DFT results

Crystal & Space group & System & Method & Λ$_{median}$ of heat-carrying phonons [nm] & κ-weighted median phonon speed [km s⁻¹] & Median relaxation time of heat-carrying phonons [ps] \\
\hline
Ni$_2$O$_5$Sr$_3$ & Immm & T/K = 300 & r2SCAN+U & 23 & 3.4 & 6.5 \\
Ba2ZnMoO6 & Fm-3m & at 300 K & r2SCAN & 10 & 2.8 & 4.3 \\
N$_2$TiV & P4/mmm & T/K = 300 & r2SCAN & 190 & 5.2 & 32 \\
GaK$_2$NaP$_2$ & Ibam & T/K = 300 & r2SCAN+rVV10 & 25 & 2.3 & 8.5 \\
Gd$_2$Hf$_2$O$_5$S$_2$ & I4/mmm & T/K = 600 & r2SCAN & 21 & 2.7 & 7.6 \\
CuS$_2$Y & P2/m & T/K = 300 & r2SCAN & 37 & 2.6 & 11 \\
zircon-type yttrium phosphate & - & T/K = 600 & r2SCAN & 20 & 4.0 & 4.7 \\
Ca$_5$Se$_6$Sr & C2/m & T/K = 600 & r2SCAN+rVV10 & 21 & 2.5 & 7.7 \\
AgRbSe$_4$ & P2$_1$2$_1$2$_1$ & T/K = 300 & r2SCAN+rVV10 & 13 & 1.3 & 8.9 \\
manganese(III) fluoride (MnF$_3$) & C2/c & T/K = 300 & r2SCAN+U & 9.3 & 2.5 & 3.4 \\
α-tungsten monoboride & - & T/K = 300 & r2SCAN & 99 & 3.1 & 30 \\
Hf$_3$N$_2$O$_3$ & Cm & T/K = 300 & r2SCAN & 120 & 2.8 & 34 \\